First-principles data

compound; symmetry; theory; remark; result
PbGe2C; P3m1, No. 156; r2SCAN+rVV10; -; unit cell volume (4 atoms) 76.85 Å³
Hf2Co6B; Fm-3m, No. 225; MACE-MPA-0 (machine-learned potential); -; unit cell volume (Z = 4) 432.1 Å³
Ba5Sr2Au; Cmc2_1, No. 36; r²SCAN; -; "unit cell volume 3483 Å³; number of atoms in the cell 64; volume per atom 54.42 Å³"
RbSc(SeO3)2; P63mc; PBE0; -; "unit cell volume 345.2 Å³; number of formula units Z 2"
Fe9GaGe2; P63/mmc; r²SCAN; -; unit cell volume (24 atoms) 293.8 Å³
PbCd4Al12S21; Fmm2, No. 42; r²SCAN; -; "unit cell volume 3504 Å³; number of atoms in the cell 152"
Ti8Cd2CuAg; Pmm2, No. 25; PET-OMat-S (machine-learned potential); doubtful: it relaxed to a cell whose proportions differ from the given one's by over 8%; unit cell volume (12 atoms) 208.8 Å³
Zn3Ga3Si2TaO14; P321, No. 150; HSE06; -; unit cell volume (23 atoms) 256.8 Å³
LaRuIrAsP; C222_1, No. 20; MACE-MPA-0 (machine-learned potential); doubtful: it relaxed to a cell whose proportions differ from the given one's by over 8%; "unit cell volume 362.4 Å³; number of atoms in the cell 20"
Ti6Al2N; Fm-3m, No. 225; HSE06; -; "unit cell volume 537.5 Å³; number of atoms in the cell 36"
CSnPb2; Pmn2_1, No. 31; r²SCAN; -; "unit cell volume 223.8 Å³; number of formula units Z 2; volume per atom 27.98 Å³"
CuZnCoFeS4; P222_1, No. 17; r2SCAN+rVV10; -; "unit cell volume (Z = 2) 290.7 Å³; volume per atom 18.17 Å³"